Computed values

tetradymite-type Sb2Te2Se [R-3m] by r2SCAN + spin-orbit coupling (remark: The undoped crystal's own electrons and holes change the coefficient by 10 μV/K or more up to 10¹⁸ per cm³ at 300 K, up to 10¹⁹ at 600 K and up to 10²⁰ at 900 K, and the second set's often at heavier doping and lower temperature too. Those values hang on the gap, and on giving electrons and holes the same relaxation time. r2SCAN usually makes a gap too narrow. HSE06 gives these bands a gap of 0.03 eV) => σa/τ (undoped, 300 K) 0.10 ×10¹⁸ per Ω m s, σa/τ (undoped, 600 K) 0.78 ×10¹⁸ per Ω m s, σa/τ (undoped, 900 K) 2.7 ×10¹⁸ per Ω m s, intrinsic σ/τ along c at 300 K 0.036 ×10¹⁸ per Ω m s, intrinsic σ/τ along c at 600 K 0.25 ×10¹⁸ per Ω m s, intrinsic σ/τ along c at 900 K 0.90 ×10¹⁸ per Ω m s
chalcopyrite InCuTe2 by r2SCAN + spin-orbit coupling (remark: The undoped crystal's own electrons and holes change the coefficient by 10 μV/K or more up to 10¹⁸ per cm³ at 600 K and up to 10¹⁹ at 900 K, and the second set's often at heavier doping and lower temperature too. Those values, of which some even have their sign reversed, hang on the gap, and on giving electrons and holes the same relaxation time. r2SCAN usually makes a gap too narrow. HSE06 gives these bands a gap of 0.80 eV) => σa/τ (undoped, 300 K) 0.0030 ×10¹⁸ per Ω m s, σa/τ (undoped, 600 K) 0.14 ×10¹⁸ per Ω m s, σa/τ (undoped, 900 K) 0.61 ×10¹⁸ per Ω m s, intrinsic σ/τ along c at 300 K 0.0026 ×10¹⁸ per Ω m s, intrinsic σ/τ along c at 600 K 0.12 ×10¹⁸ per Ω m s, intrinsic σ/τ along c at 900 K 0.50 ×10¹⁸ per Ω m s
monoclinic Bi2Ba4O [P21/m] by HSE06 + spin-orbit coupling => σ/τ (no doping, third principal direction, T = 300 K) 5e-06 ×10¹⁸ per Ω m s, σ/τ (no doping, third principal direction, T = 600 K) 0.0054 ×10¹⁸ per Ω m s, σ/τ (no doping, third principal direction, T = 900 K) 0.073 ×10¹⁸ per Ω m s
AgNbO(SeO3)2 [Cmcm] by r2SCAN + spin-orbit coupling (remark: The holes are so heavy that they may hop rather than move in bands, which the calculation assumes) => σa/τ (undoped, 900 K) 4.3e-05 ×10¹⁸ per Ω m s, b-axis electrical conductivity per relaxation time σ/τ of the undoped material at 900 K 0.00010 ×10¹⁸ per Ω m s, intrinsic σ/τ along c at 900 K 0.00089 ×10¹⁸ per Ω m s
delafossite TaCuN2 [R-3m] by r2SCAN + spin-orbit coupling (remark: The undoped crystal's own electrons and holes change the coefficient by 10 μV/K or more up to 10¹⁸ per cm³ at 600 K and up to 10¹⁹ at 900 K, and the second set's often at heavier doping and lower temperature too. Those values hang on the gap, and on giving electrons and holes the same relaxation time. r2SCAN usually makes a gap too narrow. HSE06 gives these bands a gap of 1.45 eV) => σa/τ (undoped, 600 K) 0.011 ×10¹⁸ per Ω m s, σa/τ (undoped, 900 K) 0.21 ×10¹⁸ per Ω m s, intrinsic σ/τ along c at 600 K 0.0080 ×10¹⁸ per Ω m s, intrinsic σ/τ along c at 900 K 0.17 ×10¹⁸ per Ω m s
hexagonal BiAgCa [P63mc] by r2SCAN + spin-orbit coupling (remark: The undoped crystal's own electrons and holes change the coefficient by 10 μV/K or more up to 10²⁰ per cm³ at 300 K, up to 10²⁰ at 600 K and up to 10²⁰ at 900 K, and the second set's often at heavier doping and lower temperature too. Those values, of which some even have their sign reversed, hang on the overlap, and on giving electrons and holes the same relaxation time. r2SCAN can close a real gap. HSE06 gives these bands no gap) => relaxation-time-normalized electrical conductivity of the undoped crystal at 300 K 12 ×10¹⁸ per Ω m s, relaxation-time-normalized electrical conductivity of the undoped crystal at 600 K 15 ×10¹⁸ per Ω m s, relaxation-time-normalized electrical conductivity of the undoped crystal at 900 K 18 ×10¹⁸ per Ω m s
tetragonal WBi2O6 [P42/mnm] by r2SCAN + spin-orbit coupling => relaxation-time-normalized electrical conductivity of the undoped crystal at 900 K 0.0011 ×10¹⁸ per Ω m s
rhombohedral ordered In0.5Ga2.5As2 [R3m] by r2SCAN + spin-orbit coupling (remark: The undoped crystal's own electrons and holes change the coefficient by 10 μV/K or more up to 10²⁰ per cm³ at 300 K, up to 10²⁰ at 600 K and up to 10²⁰ at 900 K, and the second set's often at heavier doping and lower temperature too. Those values, of which some even have their sign reversed, hang on the overlap, and on giving electrons and holes the same relaxation time. r2SCAN can close a real gap. HSE06 gives these bands no gap) => σa/τ (undoped, 300 K) 250 ×10¹⁸ per Ω m s, σa/τ (undoped, 600 K) 260 ×10¹⁸ per Ω m s, σa/τ (undoped, 900 K) 260 ×10¹⁸ per Ω m s, intrinsic σ/τ along c at 300 K 3.2 ×10¹⁸ per Ω m s, intrinsic σ/τ along c at 600 K 4.3 ×10¹⁸ per Ω m s, intrinsic σ/τ along c at 900 K 5.9 ×10¹⁸ per Ω m s